We ran DFT (r2SCAN) on La₃CO₂ (space group P-3m1) and found that its ε1 at 633 nm is 3.1 and its imaginary part of the dielectric constant at a wavelength of 633 nm is 3.7.
When Pt₅Zn₂Sn (space group Pbam) is calculated with DFT (r2SCAN), the ε1 at 633 nm is -16 and the imaginary part of the dielectric constant at a wavelength of 633 nm is 32.
When YPd₂Ag₃ (space group P6/mmm) is calculated with DFT (r2SCAN), the ε1 at 633 nm is -4.1 and the imaginary part of the dielectric constant at a wavelength of 633 nm is 8.9.
We ran r²SCAN+rVV10 on Y₆BiAs₃P₂ (space group C2/m) and found that its ε1 at 633 nm is 7.9 and its imaginary part of the dielectric constant at a wavelength of 633 nm is 10.
We ran DFT (r2SCAN) on BaMn2C2 (space group I4/mmm) and found that its ε1 at 633 nm is 3.0 and its imaginary part of the dielectric constant at a wavelength of 633 nm is 13.
We ran DFT (r2SCAN) on Li4RhH4 (space group I4/m) and found that its ε1 at 633 nm is -0.54 and its imaginary part of the dielectric constant at a wavelength of 633 nm is 0.77.
We ran DFT (r2SCAN) on Ta₄GeC₂ (space group Cmcm) and found that its ε1 at 633 nm is 2.0 and its imaginary part of the dielectric constant at a wavelength of 633 nm is 26.
We ran DFT (r2SCAN) on YBCO (Ba2YCu3O7) and found that its ε1 at 633 nm is 2.0 and its imaginary part of the dielectric constant at a wavelength of 633 nm is 3.5.
When Sr₃Pd₂Ag₄ (space group C2/m) is calculated with DFT (r2SCAN), the ε1 at 633 nm is -2.6 and the imaginary part of the dielectric constant at a wavelength of 633 nm is 14.
We ran DFT (r2SCAN) on Sc₃Ru₄Sn (space group R-3m) and found that its ε1 at 633 nm is 7.7 and its imaginary part of the dielectric constant at a wavelength of 633 nm is 12.
When SrMg₂Ir₂B (space group P4/mmm) is calculated with DFT (r2SCAN), the ε1 at 633 nm is 1.1 and the imaginary part of the dielectric constant at a wavelength of 633 nm is 10.
When PaCuPO (space group P4/nmm) is calculated with DFT (r2SCAN), the ε1 at 633 nm is 14 and the imaginary part of the dielectric constant at a wavelength of 633 nm is 14.